DFT results

monoclinic Ag2MgSiS3Se (Cm) was studied in DFT-LDA, where its volume of the conventional unit cell equals 340.2 Å³ and its number of atoms in the cell equals 16. Within r2SCAN meta-GGA, orthorhombic Ti6Pd5Zn (Cmmm) is found to have a conventional cell volume of 370.3 Å³ and a number of atoms in the cell of 24. Within HISS, rhombohedral In5NP4 (R3m) is found to have a volume of the conventional unit cell (hexagonal axes, 30 atoms) of 691.3 Å³. Within SG4, orthorhombic La4RuCu2Au (Pmm2) is found to have a volume of the conventional unit cell of 194.8 Å³ and a number of atoms in the cell of 8.